Crystal  Space group  Method  Remark  Result  observed
Zn4Pt4Gd3  Immm  r²SCAN  -  density 11.98 g/cm³; energy above competing phases 1 meV/atom; cohesive energy 4.64 eV/atom; states at Fermi level 0.45 per eV per atom  -
Fe8Ca7LiTe8O48  P1  r2SCAN+U  -  density 4.63 g/cm³; energy above competing phases 55 meV/atom  -
GaNb3C  Cmcm  r²SCAN  -  density 8.05 g/cm³; energy above competing phases -26 meV/atom; cohesive energy 6.53 eV/atom; states at Fermi level 0.46 per eV per atom  -
amorphous 75Al2O3·25La2O3  -  r2SCAN+rVV10  a learned potential made the glass  density 4.18 g/cm³  -
VLa6N  I4mm  r²SCAN  -  density 5.87 g/cm³; cohesive energy 4.42 eV/atom; states at Fermi level 0.81 per eV per atom  -
Ni7CoSi8  P-1  r²SCAN  -  density 6.08 g/cm³; energy above competing phases 2 meV/atom; cohesive energy 5.14 eV/atom; states at Fermi level 0.24 per eV per atom  -
NiHfTe4  P-3m1  r2SCAN+rVV10  -  density 7.78 g/cm³; energy above competing phases 31 meV/atom; cohesive energy 4.18 eV/atom; states at Fermi level 0.34 per eV per atom  -
YAlTe  P-3m1  r²SCAN  -  density 4.43 g/cm³; energy above competing phases 286 meV/atom; cohesive energy 4.19 eV/atom; states at Fermi level 0.28 per eV per atom  -
Y2PdAg  P4/mmm  GGA-PBEsol  -  density 7.440 g/cm³; mean distance to the nearest neighbour 3.031 Å; lattice constant a 3.518 Å; lattice constant c 7.072 Å; mean distance from the Y site to its 14 nearest neighbours 3.254 Å  -
MoBC  Cmcm  r²SCAN  -  density 7.39 g/cm³; cohesive energy 6.23 eV/atom; states at Fermi level 0.466 per eV per atom  -
Nb2SeS2  P21/c  r2SCAN+rVV10  -  density 5.85 g/cm³; energy above competing phases -14 meV/atom; cohesive energy 5.75 eV/atom; states at Fermi level 0.11 per eV per atom  -
Zr2As2Te  Immm  r2SCAN+rVV10  -  density 6.83 g/cm³; energy above competing phases 139 meV/atom; cohesive energy 5.14 eV/atom; states at Fermi level 0.41 per eV per atom  -
amorphous Co54Fe20B26 alloy  -  r²SCAN  a learned potential made the glass  density 7.93 g/cm³  -
CaB2C6  Fmm2  r²SCAN  -  density 2.17 g/cm³; energy above competing phases 42 meV/atom; cohesive energy 6.89 eV/atom  -
Y3B  P6322  r²SCAN  -  density 4.22 g/cm³; energy above competing phases 204 meV/atom; cohesive energy 4.67 eV/atom; states at Fermi level 0.64 per eV per atom  -
MnCo3  R-3m  r²SCAN  -  density 8.248 g/cm³; mean distance to the nearest neighbour 2.514 Å; lattice constant a 5.029 Å; lattice constant c 19.17 Å; mean distance from the Mn site to its 12 nearest neighbours 2.546 Å  -
MnCr2Se4  C2/m  r2SCAN+rVV10  -  density 5.66 g/cm³; energy above competing phases 17 meV/atom; cohesive energy 3.97 eV/atom  -
PtIr  P4/mmm  r²SCAN  -  density 21.82 g/cm³; mean distance to the nearest neighbour 2.746 Å; lattice constant a 2.764 Å; lattice constant c 3.860 Å; mean distance from the Pt site to its 12 nearest neighbours 2.752 Å  -
Sn2Ga3Co5  Cmcm  r²SCAN  -  density 8.63 g/cm³  -
Sb3AsTe6  Cm  r2SCAN+D4  -  density 6.26 g/cm³; energy above competing phases 12 meV/atom  -
PbGaPt2Mg4  P-6m2  r²SCAN  -  density 8.275 g/cm³; mean distance to the nearest neighbour 2.691 Å; lattice constant a 4.563 Å; lattice constant c 8.506 Å; mean distance from the Pb site to its 3 nearest neighbours 2.634 Å  -
AlIr3NbSi  I4/mmm  r²SCAN  -  density 14.31 g/cm³; mean distance to the nearest neighbour 2.567 Å; lattice constant a 4.082 Å; lattice constant c 20.18 Å; mean distance from Al to its 8 nearest neighbours 2.541 Å; mean distance from Si to its 8 nearest neighbours 2.542 Å  -
RhNaGeO4  Pmmn  r²SCAN  -  density 5.15 g/cm³; energy above competing phases -7 meV/atom; cohesive energy 4.67 eV/atom  -
amorphous 55.1SiO2-19.8Al2O3-25.1GeO2 (mol%)  -  r2SCAN+rVV10  a learned potential made the glass  density 2.781 g/cm³; Young's modulus 65.932 GPa; mean coordination of the cations 4.089; mean bond length 1.697 Å; formation energy -2.720 eV/atom  -
Mn2Ni3GeO8  R3m  r2SCAN+U  -  density 5.60 g/cm³; energy above competing phases 62 meV/atom  -
Pt2BaLi2Cs  P4/nmm  r2SCAN+rVV10  -  density 7.45 g/cm³; energy above competing phases 139 meV/atom; cohesive energy 3.48 eV/atom; states at Fermi level 0.42 per eV per atom  -
Ga3AlAs2Bi2  Cmm2  r²SCAN  -  density 6.143 g/cm³; mean distance to the nearest neighbour 2.560 Å; lattice constant a 8.478 Å; lattice constant b 8.480 Å; lattice constant c 6.046 Å; mean distance from the Bi site to its 4 nearest neighbours 2.693 Å  -
CdAuSb  F-43m  r²SCAN  -  density 9.94 g/cm³; energy above competing phases 10 meV/atom; cohesive energy 2.46 eV/atom; states at Fermi level 0.25 per eV per atom  -
LiCu7Mo3O20Cl  Pm  r2SCANh  -  density 4.36 g/cm³; energy above competing phases 73 meV/atom  -
Pd8Np  I4/mmm  r²SCAN  -  density 12.52 g/cm³; energy above competing phases -24 meV/atom; cohesive energy 4.51 eV/atom; states at Fermi level 0.62 per eV per atom  -
In2CaO2  P21/c  r²SCAN  -  density 5.69 g/cm³; energy above competing phases 58 meV/atom; cohesive energy 4.37 eV/atom; states at Fermi level 0.16 per eV per atom  -
calciborite (CaB2O4)  Pccn  r²SCAN  -  density 2.88 g/cm³; energy above competing phases -10 meV/atom; cohesive energy 6.62 eV/atom  density = 2.88 g/cm³ (calciborite, measured specific gravity)